Formula  Symmetry  Case  Method  Remark  Result
stannite-type Cu2ZnGeS4  -  -  r2SCAN meta-GGA  -  shear modulus 37 GPa; Young's modulus 97 GPa
cubic KTaF6  Fm-3m  -  HSE06 hybrid DFT  -  calculated band gap 8.8 eV
orthorhombic LaPdGe  Imm2  -  a learned potential, quasi-harmonic to first order, on a structure that the potential relaxed and DFT didn't  -  mean linear thermal expansion at 300 K by a learned potential 10.0 10⁻⁶/K; mean linear thermal expansion from 300 to 1000 K by a learned potential 10.3 10⁻⁶/K; mean Grüneisen parameter at 300 K by a learned potential 1.39; thermal pressure coefficient at 300 K by a learned potential 2.60 MPa/K; thermal expansion along a at 300 K by a learned potential 15.0 10⁻⁶/K; thermal expansion along b at 300 K by a learned potential 9.7 10⁻⁶/K
hexagonal ordered Mg0.5Zn0.5O  P-6m2  [1-100] axis strained uniaxially by -2%  PET-OMat-S (machine-learned potential)  without LO-TO splitting  top optical phonon 503 cm⁻¹